Calculated properties

At the r²SCAN level, Sr6RhGa2 (P-62m) shows a Sr 4d PDOS at EF (states/eV/Sr atom) of 0.31, a Rh 4d PDOS at EF (states/eV/Rh atom) of 0.062, a Ga 4s PDOS at EF (states/eV/Ga atom) of 0.023 and a Ga 4p PDOS at EF (states/eV/Ga atom) of 0.79.
According to r²SCAN, Sc2HfCu4Ge4 (Immm) has a Sc 3d PDOS at EF (states/eV/Sc atom) of 0.44, a Hf 5d PDOS at EF (states/eV/Hf atom) of 0.66, a Cu 3d PDOS at EF (states/eV/Cu atom) of 0.072, a Ge 4s PDOS at EF (states/eV/Ge atom) of 0.013 and a Ge 4p PDOS at EF (states/eV/Ge atom) of 0.16.
At the r²SCAN level, C4 Fe1 La2 (Ibam) shows a La 5d PDOS at EF (states/eV/La atom) of 0.31, a La 4f PDOS at EF (states/eV/La atom) of 0.092, a Fe 3d PDOS at EF (states/eV/Fe atom) of 0.89 and a C 2p PDOS at EF (states/eV/C atom) of 0.22.
According to r²SCAN, Ti4NbRu3 (Pmmm) has a Ti 3d PDOS at EF (states/eV/Ti atom) of 0.63, a Nb 4d PDOS at EF (states/eV/Nb atom) of 1.45 and a Ru 4d PDOS at EF (states/eV/Ru atom) of 0.29.
According to r²SCAN, Ge1 La6 Mg23 (Fm-3m) has a La 5d PDOS at EF (states/eV/La atom) of 1.39, a La 4f PDOS at EF (states/eV/La atom) of 0.097, a Ge 4s PDOS at EF (states/eV/Ge atom) of 0.011 and a Ge 4p PDOS at EF (states/eV/Ge atom) of 0.15.
At the r²SCAN level, Ga1 In2 Sc3 (P4/mmm) shows a Sc 3d PDOS at EF (states/eV/Sc atom) of 0.83, an In 5s PDOS at EF (states/eV/In atom) of 0.022, an In 5p PDOS at EF (states/eV/In atom) of 0.21, a Ga 4s PDOS at EF (states/eV/Ga atom) of 0.031 and a Ga 4p PDOS at EF (states/eV/Ga atom) of 0.19.
According to r²SCAN, As1 La1 O1 Zr1 (P4/nmm) has a La 5d PDOS at EF (states/eV/La atom) of 0.18, a La 4f PDOS at EF (states/eV/La atom) of 0.053, a Zr 4d PDOS at EF (states/eV/Zr atom) of 1.38, an As 4s PDOS at EF (states/eV/As atom) of 0.007, an As 4p PDOS at EF (states/eV/As atom) of 0.27 and an O 2p PDOS at EF (states/eV/O atom) of 0.046.
At the r²SCAN level, Ac2 Hg1 Ir1 (R-3m) shows an Ac 6d PDOS at EF (states/eV/Ac atom) of 0.87, an Ac 5f PDOS at EF (states/eV/Ac atom) of 0.16, an Ir 5d PDOS at EF (states/eV/Ir atom) of 0.19 and a Hg 5d PDOS at EF (states/eV/Hg atom) of 0.010.
At the r2SCAN+rVV10 level, Y8PtGe3Te4 (R-3m) shows an Y 4d PDOS at EF (states/eV/Y atom) of 0.56, a Pt 5d PDOS at EF (states/eV/Pt atom) of 0.16, a Ge 4s PDOS at EF (states/eV/Ge atom) of 0.004, a Ge 4p PDOS at EF (states/eV/Ge atom) of 0.10, a Te 5s PDOS at EF (states/eV/Te atom) of 0.006 and a Te 5p PDOS at EF (states/eV/Te atom) of 0.058.
At the r²SCAN level, Y2AlSi3 (Fmmm) shows an Y 4d PDOS at EF (states/eV/Y atom) of 0.58, an Al 3p PDOS at EF (states/eV/Al atom) of 0.27 and a Si 3p PDOS at EF (states/eV/Si atom) of 0.30.
At the r²SCAN level, Cu2 La3 Zn7 (R-3m) shows a La 5d PDOS at EF (states/eV/La atom) of 1.17, a La 4f PDOS at EF (states/eV/La atom) of 0.14, a Cu 3d PDOS at EF (states/eV/Cu atom) of 0.091 and a Zn 3d PDOS at EF (states/eV/Zn atom) of 0.013.
At the r²SCAN level, Cu3 Ni5 (Cmmm) shows a Ni 3d PDOS at EF (states/eV/Ni atom) of 0.92 and a Cu 3d PDOS at EF (states/eV/Cu atom) of 0.20.
At the r²SCAN level, RhIrAl2 (P4/mmm) shows a Rh 4d PDOS at EF (states/eV/Rh atom) of 0.42, an Ir 5d PDOS at EF (states/eV/Ir atom) of 0.30 and an Al 3p PDOS at EF (states/eV/Al atom) of 0.11.
According to r²SCAN, TiNbCu (P4/nmm) has a Ti 3d PDOS at EF (states/eV/Ti atom) of 1.13, a Nb 4d PDOS at EF (states/eV/Nb atom) of 0.92 and a Cu 3d PDOS at EF (states/eV/Cu atom) of 0.078.
According to r²SCAN, Al1 Ca2 Ir3 (R-3m) has a Ca 3d PDOS at EF (states/eV/Ca atom) of 0.17, an Ir 5d PDOS at EF (states/eV/Ir atom) of 0.89 and an Al 3p PDOS at EF (states/eV/Al atom) of 0.30.
According to r²SCAN, Ca2Ni3P4 (P-4m2) has a Ca 3d PDOS at EF (states/eV/Ca atom) of 0.21, a Ni 3d PDOS at EF (states/eV/Ni atom) of 0.63 and a P 3p PDOS at EF (states/eV/P atom) of 0.33.